formula  symmetry  functional  result
tetragonal BiCl<sub>4</sub>La<sub>3</sub>O<sub>4</sub>  P4mm, #99  r2SCAN+D3  unit-cell volume 229.7 Å³; number of formula units Z 1; volume per atom 19.14 Å³
tetragonal As<sub>3</sub>SeZr<sub>2</sub>  P4mm, #99  r2SCAN meta-GGA  cell volume V (6 atoms) 117.1 Å³
rhombohedral HfO<sub>6</sub>SiZn<sub>2</sub>  R3, #146  PBE+U  volume of the conventional unit cell (hexagonal axes, 30 atoms) 307.6 Å³
PtCo4Pd  P2/m  r2SCAN+rVV10  conventional cell volume 73.91 Å³; number of atoms in the cell 6
orthorhombic CGeSi<sub>4</sub>  Imm2, #44  DFT (PBE)  cell volume V (Z = 2) 209.0 Å³
KV3Ge2O9  P63/mmc  PBE+U  unit cell volume (30 atoms) 429.9 Å³
perovskite SrTaNO2  I4/mcm  MACE-MPA-0 (machine-learned potential)  cell volume 267.3 Å³; number of formula units Z 4; volume per atom 13.36 Å³
cubic F<sub>6</sub>NbZr  Fm-3m, #225  PBE+U  unit-cell volume (Z = 4) 578.6 Å³
Ba3SrRh2O9  P-3m1  DFT (PBEsol)  unit-cell volume (Z = 1) 231.1 Å³
double perovskite Ba<sub>2</sub>MoNiO<sub>6</sub>  -  AM05  volume of the conventional unit cell 514.7 Å³; number of atoms in the cell 40
trigonal Mo<sub>2</sub>Ta  P-3m1, #164  PET-OMat-S (machine-learned potential)  volume of the unit cell 49.52 Å³; number of formula units Z 1
olivine-type cadmium orthogermanate  -  r2SCAN meta-GGA  cell volume V 385.8 Å³; number of atoms in the cell 28; volume per atom 13.78 Å³
BiGeSbTe4  I-4m2  SevenNet-0 (machine-learned potential)  volume of the conventional unit cell 468.2 Å³; number of atoms in the cell 14
orthorhombic Ba<sub>2</sub>O<sub>3</sub>Sr<sub>2</sub>  Cmm2, #35  r2SCAN meta-GGA  cell volume (14 atoms) 406.4 Å³; volume per atom 29.03 Å³
orthorhombic BaF<sub>6</sub>Pb<sub>2</sub>  Immm, #71  r2SCAN+rVV10  conventional cell volume (18 atoms) 320.9 Å³
tetragonal Fe<sub>3</sub>Ni<sub>12</sub>Ti  P4/mmm, #123  r2SCAN meta-GGA  volume of the unit cell (16 atoms) 176.0 Å³
orthorhombic Cu<sub>2</sub>Mo<sub>2</sub>RhRu<sub>3</sub>  Amm2, #38  PET-OMat-S (machine-learned potential)  unit cell volume 220.8 Å³; number of atoms in the cell 16; volume per atom 13.80 Å³
L12 Pt3Pb  Pm-3m  HISS  unit cell volume (Z = 1) 67.10 Å³
palladium (Pd)  -  r2SCAN meta-GGA  volume of the unit cell 59.83 Å³; number of atoms in the cell 4
orthorhombic barium peroxide (BaO<sub>2</sub>)  Immm, #71  HSE06 hybrid DFT  unit-cell volume 109.6 Å³; number of atoms in the cell 6
hexagonal Se<sub>6</sub>TiW<sub>2</sub>  P-6m2, #187  r2SCAN+rVV10  volume of the conventional unit cell (9 atoms) 196.3 Å³
LuAgMg2S4  Cmmm  r2SCAN+rVV10  unit cell volume (Z = 2) 306.1 Å³; volume per atom 19.13 Å³
monoclinic CoPdPtY<sub>4</sub>  P2/m, #10  r2SCAN meta-GGA  unit cell volume (Z = 2) 318.1 Å³
Na4HgP2  R-3m  PET-OMAD-S (machine-learned potential)  unit-cell volume (hexagonal axes, Z = 3) 544.2 Å³